Crystal & Symmetry & Method & D_calc [g/cm³] & Cohesion energy [eV/atom] & Density of states at the Fermi level [per eV per atom] \\
\hline
PtMgSi & Pnma & DFT-r2SCAN & 8.56 & 4.79 & 0.27 \\